{"formula": "Rh(111) [Fm-3m] grown on SiB3(110) [Imma]", "xc": "r2SCAN+rVV10", "minimum distance across the interface d_min [Å]": 2.04, "interface dipole [eV]": 1.07}